Simulation summary

compound & space group & system & functional & remark & result \\
\hline
BaLa(BO3)2 & C2/c & - & DFT (r2SCAN) & - & calculated E_gap 0.00 eV \\
C₆H₄N₄O₃Zn & P2₁/c & vacancy on the N sublattice (VN), Wyckoff 4e, x = 0.36, y = 0.02, z = 0.89 & r²SCAN+rVV10 with HSE06 band edges & further charges may be stable & zero-phonon line energy E_ZPL for capture of a hole by the defect with charge 0 3.18 eV; relaxation energy for hole capture in charge state 0 1.36 eV; ⟨ħω⟩ (h⁺ capture, initial q = 0) 109 meV; crossing-point barrier for nonradiative multiphonon hole capture by the center in charge state 0 0.61 eV; PL band maximum ħω_max for radiative capture of a VBM hole in charge state 0 1.82 eV; 300 K emission peak width (FWHM) for capture of a VBM hole by the 0 charge state 0.92 eV \\
C₈H₁₄O₆ & P2₁ & - & r²SCAN+rVV10 & - & mean net atomic charge of C from Bader analysis 0.52 e; mean net atomic charge of H from Bader analysis 0.21 e; mean net atomic charge of O from Bader analysis -1.19 e \\
amorphous Ta₀.₂₈₅₇O₀.₇₁₄₃ & - & Pt-on-Ta substitution (PtTa), average over sites & hybrid DFT (HSE06) & this method missed its lab check; a learned potential made the glass & vertical CTL (-2 → -3) vs. VBM 4.08 eV; vertical transition level (-2 → -3), depth below the conduction band minimum 0.80 eV; vertical CTL (-3 → -2) vs. VBM 1.72 eV; vertical transition level (-3 → -2), depth below the conduction band minimum 3.16 eV; vertical CTL (-4 → -3) vs. VBM 2.36 eV; vertical transition level (-4 → -3), depth below the conduction band minimum 2.53 eV \\